Computed values

tetragonal CuO (P42/mmc, tetragonal) | SevenNet-l3i5 (machine-learned potential) | cell volume V (Z = 2) 44.53 Å³
cubic InI (Pm-3m, cubic) | DFT (LDA) | unit cell volume (2 atoms) 65.44 Å³ | volume per atom 32.72 Å³
tetragonal BAl3Sb4 (P-4m2, tetragonal) | PET-MAD-S 1.6 (machine-learned potential) | volume of the conventional unit cell 211.5 Å³ | number of formula units Z 1
cubic MoWO6 (Fm-3m, cubic) | PET-OMat-S (machine-learned potential) | volume of the conventional unit cell 451.7 Å³ | number of formula units Z 4 | volume per atom 14.12 Å³
trigonal Co8Nb2TaTi (P3m1, trigonal) | SevenNet-0 (machine-learned potential) | cell volume V (12 atoms) 151.6 Å³ | volume per atom 12.63 Å³
cubic FeLaO3 (Pm-3m, cubic) | DFT (r2SCAN) (remark: doubtful) | cell volume 58.83 Å³ | number of atoms in the cell 5
LiMgPtSn (F-43m) | DFT (r2SCAN) | unit cell volume 268.5 Å³ | number of atoms in the cell 16
Sc2Sn3 (P-1) | DFT (r2SCAN) | volume of the conventional unit cell 471.0 Å³ | number of atoms in the cell 20